crystal, symmetry, functional, result
PtAgAu4, Cmmm, r²SCAN, volume of the conventional unit cell 204.7 Å³; number of formula units Z 2
KLaSn2O6, #44, PBEsol+U, unit cell volume (20 atoms) 266.1 Å³; volume per atom 13.30 Å³
TiFe3Tl2, #123, PET-OMat-S (machine-learned potential), volume of the unit cell (Z = 1) 100.1 Å³; volume per atom 16.69 Å³
germanium, #136, GGA-PBEsol, unit-cell volume 311.6 Å³; number of atoms in the cell 12
ScHf3C2Te2, #156, mBEEF, unit cell volume 137.8 Å³; number of formula units Z 1
Sc2Nb2Al3GaSb4, Cm, GGA-PBEsol, volume of the conventional unit cell 463.4 Å³; number of formula units Z 2
Rb2Mg7Mo12O32, R-3m, r²SCAN, volume of the unit cell (hexagonal axes) 1916 Å³; number of formula units Z 3; volume per atom 12.05 Å³
rock-salt germanium monoselenide, #225, r²SCAN, unit cell volume (8 atoms) 177.4 Å³
YBa2NbO6, #123, r²SCAN, unit-cell volume (10 atoms) 152.9 Å³
TaMoTe, #129, vdW-DF3-opt2, unit-cell volume (6 atoms) 123.5 Å³; volume per atom 20.58 Å³
NiPtAl12, #2, GGA-PBEsol, unit-cell volume (Z = 1) 213.0 Å³; volume per atom 15.21 Å³
Ca4PBiCl2, #10, r²SCAN+D3(BJ)-ATM, volume of the conventional unit cell (8 atoms) 221.9 Å³
LiAl2IO6, #146, r²SCAN, "unit cell volume (hexagonal axes, 30 atoms) 301.0 Å³"
L12 LaPb3, -, GGA-PBE, cell volume (4 atoms) 123.4 Å³
Rb2PbSe2O8, #166, DFT-LDA, volume of the conventional unit cell (hexagonal axes) 599.8 Å³; number of formula units Z 3
β′-MgAg, -, r²SCAN, unit cell volume (2 atoms) 36.06 Å³